| formula | symmetry | case | functional | calculated energy gap [eV] | lab value |
|---|---|---|---|---|---|
| InGaB2Sb4 | Amm2 | - | HSE06 | 0.00 | - |
| Tl2Cd3Br8 | C2/m | - | r²SCAN+rVV10 | 3.27 | - |
| AgCuZnSiTe4 | I-4 | - | HSE06 | 1.01 | - |
| K3NaU3S8 | R-3m | - | HSE06 | 2.34 | - |
| BaRh2F12 | P-1 | - | HSE06 | 2.02 | - |
| HfZr2Pd | P4/mmm | - | r2SCAN | 0.00 | - |
| Y6Al2Sn | Immm | - | r2SCAN | 0.00 | - |
| Ta2O5 | Pmmn | +0.5% uniaxial strain along [100] | WC | 2.00 | Ta2O5 (phase not stated): band gap 4.0 eV (n-type) |
| Sn4SSeTe2 | R3m | - | HSE03 | 0.28 | - |
| Fr2SrV4O12 | P4/mmm | - | r²SCAN+U | 3.08 | - |
| In2BiSbSe4 | P2/m | +1.6% biaxial strain in the (001) plane, other dimensions held | HSEsol | 0.00 | - |
| Mo2Se5 | P1 | - | r²SCAN+rVV10 | 1.09 | - |
| C11H11N3O3 | P2_1 | - | HSE06 | 2.56 | - |
| Na2Pb3USe6 | C2/m | - | HSE06 | 1.95 | - |
| SiAsTe3 | R-3 | - | HSE06 | 1.03 | - |
| InS | R3m | - | r²SCAN+rVV10 | 0.58 | InS (orthorhombic, Pnnm): band gap 2.07 eV (4.2 K) |